{"formula": "SiO₂(amorphous)/HfO₂(largely crystalline) with a layer of 50% Ga–50% Mo mixed oxide", "xc": "r2SCAN meta-GGA", "remark": "a learned potential made the glass", "added thickness [Å]": 3.352}